DFT results

r²SCAN+rVV10 predicts that zinc-blende InSb in F-43m has a computed bandgap of 0.1 eV. In experiments on InSb (F-43m), the band gap is 0.18 eV (zincblende, 298 K).